## LaTh3Te4 in P4/mmm
r2SCAN+rVV10 results
remark: the magnetic order is undecided
total magnetic moment per formula unit: 0.00 μB

## HoMnFeSiC in C2/m, #12
r²SCAN results
remark: 4f moments left out
total magnetic moment per formula unit: 0.00 μB

## Tl2CdSnSe4 in P4/nbm
r2SCAN+rVV10 results
total magnetic moment per formula unit: 0.00 μB

## CeCuZn in Imm2
GGA-PBE results
remark: doubtful; another spin order may be lower
total magnetic moment per formula unit: 0.70 μB